First-principles data

Ag<sub>4</sub>PdY [R3m, No. 160] | HSE06 | unit cell volume (hexagonal axes) 346.2 Å³ | number of atoms in the cell 18
wurtzite CdS [P6<sub>3</sub>mc, No. 186] | r2SCAN+rVV10 | unit cell volume 100.2 Å³ | number of formula units Z 2 | volume per atom 25.04 Å³
Rb2Li2GeO4 [C2/m] | MACE-MPA-0 (machine-learned potential) | unit cell volume (18 atoms) 237.3 Å³
MgO<sub>6</sub>Zn<sub>5</sub> [R3, No. 146] | BLYP | unit cell volume (hexagonal axes, Z = 3) 457.6 Å³ | volume per atom 12.71 Å³
LaN<sub>2</sub>OTa [Ima2, No. 46] | r2SCAN+rVV10 | unit cell volume (20 atoms) 263.2 Å³
PbSSnTe [C2/m, No. 12] | LDA | unit cell volume 436.2 Å³ | number of formula units Z 4
Mg<sub>5</sub>O<sub>6</sub>V [P4/mmm, No. 123] | r²SCAN | unit cell volume (Z = 1) 113.0 Å³
PtS<sub>10</sub>Sn<sub>2</sub>Ti<sub>2</sub> [P-3m1, No. 164] | rVV10 | unit cell volume (Z = 1) 318.4 Å³ | volume per atom 21.23 Å³
Al2O3 [R3m] | PBEsol | unit cell volume (hexagonal axes, Z = 3) 137.0 Å³
CdMoN<sub>2</sub> [P6<sub>3</sub>/mmc, No. 194] | r²SCAN | unit cell volume 90.00 Å³ | number of formula units Z 2 | volume per atom 11.25 Å³
CaZn3Ga [I4mm] | r²SCAN | unit cell volume (Z = 2) 186.7 Å³
HfRuGe [Pnma] | AM05 | unit cell volume 193.2 Å³ | number of atoms in the cell 12